compound & space group & theory & remark & result \\
\hline
rhombohedral BiInO$_2$ & R$\bar{3}$m & SevenNet-l3i5 (machine-learned potential) & - & unit cell volume (hexagonal axes) 208.1 Å³; number of formula units Z 3; volume per atom 17.34 Å³ \\
triclinic Pa$_5$Sr$_5$O$_{18}$ & P$\bar{1}$ & r2SCAN & - & cell volume V 440.4 Å³; number of atoms in the cell 28 \\
Sm2ZnAl & P4/mmm & PET-OMat-S (machine-learned potential) & - & conventional cell volume 98.20 Å³; number of atoms in the cell 4; volume per atom 24.55 Å³ \\
tetragonal Sn$_2$MoO$_6$ & P4$_2$/mnm & r2SCAN & - & volume of the unit cell 215.6 Å³; number of formula units Z 2; volume per atom 11.98 Å³ \\
3C-GeC & - & PET-OMat-S (machine-learned potential) & - & cell volume V (8 atoms) 97.53 Å³ \\
tetragonal OsTaBa$_2$O$_6$ & P4/mmm & PBEsol & - & cell volume (Z = 1) 132.0 Å³; volume per atom 13.20 Å³ \\
cubic MnCo$_6$O$_8$ & Fm$\bar{3}$m & PET-OMat-S (machine-learned potential) & not the ground state & cell volume V (60 atoms) 625.0 Å³ \\
hexagonal NbSeCl & P6$_3$mc & r2SCAN+D4 & - & unit cell volume 127.5 Å³; number of atoms in the cell 6 \\
tetragonal AlZr & P4/mmm & PET-OMAD-S (machine-learned potential) & - & volume of the unit cell 37.55 Å³; number of formula units Z 1 \\
GaAl2P3 & P3m1 & PET-MAD-S 1.6 (machine-learned potential) & - & unit cell volume 122.6 Å³; number of formula units Z 1; volume per atom 20.43 Å³ \\
BaAgAs & P63/mmc & PBE+rVV10L & - & unit cell volume 165.9 Å³; number of atoms in the cell 6 \\
PbCuPuS3 & P21/m & r2SCAN & - & volume of the conventional unit cell (Z = 2) 273.4 Å³; volume per atom 22.78 Å³ \\
Na3MgVO5 & C2/m & r2SCAN & - & volume of the unit cell (Z = 4) 419.6 Å³ \\
tetragonal Sn$_2$Zr$_5$Sc & I4/mmm & r2SCAN & - & cell volume (Z = 2) 356.0 Å³; volume per atom 22.25 Å³ \\
monoclinic W$_2$La$_2$O$_9$ & P2$_1$/c & r2SCAN+U & - & cell volume (52 atoms) 692.6 Å³ \\
orthorhombic CuMnSc$_2$Si$_4$ & Amm2 & PBEsol & - & cell volume V 240.5 Å³; number of atoms in the cell 16; volume per atom 15.03 Å³ \\